Computed values

We ran r2SCAN meta-GGA on AgCoF3 (Imma, orthorhombic) and found that its max. atomic moment is 2.60 Bohr magnetons, its saturation magnetic polarisation Js is 0.00 T and its FM stabilisation energy against the most favourable competing order is -29 meV per magnetic atom.
We ran r²SCAN+U on Li2FeO3 (C2) and found that its max. atomic moment is 3.95 Bohr magnetons, its saturation magnetic polarisation Js is 0.00 T and its FM stabilisation energy against the most favourable competing order is -9 meV per magnetic atom.
We ran r2SCAN meta-GGA on Ir2FeGa (P4/mmm, tetragonal) and found that its max. atomic moment is 3.39 Bohr magnetons, its saturation magnetic polarisation Js is 0.94 T, its magnitude of the spin polarization at the Fermi level is 44 % and its FM stabilisation energy against the most favourable competing order is 47 meV per magnetic atom.
When Li2NiOsO6 (R3, rhombohedral) is calculated with r²SCAN+rVV10, the max. atomic moment is 1.42 Bohr magnetons, the saturation magnetic polarisation Js is 0.00 T and the FM stabilisation energy against the most favourable competing order is -56 meV per magnetic atom.
When CsCuF3 (Pbcn, orthorhombic) is calculated with r2SCAN meta-GGA (remark: the magnetic order is undecided), the max. atomic moment is 0.75 Bohr magnetons, the saturation magnetic polarisation Js is 0.13 T and the FM stabilisation energy against the most favourable competing order is 0.0 meV per magnetic atom.
When Li9Cr2F15 (C2/m, monoclinic) is calculated with r²SCAN+U (remark: the magnetic order is undecided), the max. atomic moment is 2.40 Bohr magnetons, the saturation magnetic polarisation Js is 0.29 T and the FM stabilisation energy against the most favourable competing order is 0.0 meV per magnetic atom.
We ran r2SCAN meta-GGA on Li3ScIrO6 (C2, monoclinic) and found that its max. atomic moment is 1.14 Bohr magnetons, its saturation magnetic polarisation Js is 0.00 T and its FM stabilisation energy against the most favourable competing order is -29 meV per magnetic atom.
When MnV2O5 (C2/c, monoclinic) is calculated with r²SCAN+U, the max. atomic moment is 4.10 Bohr magnetons, the saturation magnetic polarisation Js is 0.88 T and the FM stabilisation energy against the most favourable competing order is 5 meV per magnetic atom.
We ran r2SCAN meta-GGA on CoNi5Ir (Cmcm) and found that its max. atomic moment is 1.99 Bohr magnetons, its saturation magnetic polarisation Js is 0.95 T, its magnitude of the spin polarization at the Fermi level is 68 % and its FM stabilisation energy against the most favourable competing order is 11 meV per magnetic atom.
When KLi2MnF6 (P-1, triclinic) is calculated with r²SCAN+U (remark: the magnetic order is undecided), the max. atomic moment is 4.22 Bohr magnetons, the saturation magnetic polarisation Js is 0.38 T and the FM stabilisation energy against the most favourable competing order is 0.0 meV per magnetic atom.
When CeZrF7 (P2_1, monoclinic) is calculated with r²SCAN+U (remark: the magnetic order is undecided), the max. atomic moment is 0.94 Bohr magnetons, the saturation magnetic polarisation Js is 0.08 T and the FM stabilisation energy against the most favourable competing order is 0.0 meV per magnetic atom.
We ran r2SCAN meta-GGA on Gd2SnO2Br4 (P-3m1) and found that its max. atomic moment is 6.85 Bohr magnetons, its saturation magnetic polarisation Js is 0.00 T and its FM stabilisation energy against the most favourable competing order is -4 meV per magnetic atom.